DFT results

At the PBE level, EuOHCl [P3m1, #156] shows a max. atomic moment of 6.69 Bohr magnetons, a μ_0M_s of 1.08 T and an energy of the lowest non-ferromagnetic order relative to the ferromagnetic state of 1 meV per magnetic atom.

At the r2SCAN level, Pt7Ir2Ca2B5 [Cm, #8] shows an E_f of -0.6 eV atom⁻¹.

At the PBE level, L12 ScAl3 [Pm-3m] shows an average volume per atom of 17 Å^3/atom.

According to r2SCAN, Ga [Imma, #74] has a theoretical Eg of 0.0 eV. In experiments on Ga (phase not stated), the band gap is 0 eV (a metal, no gap).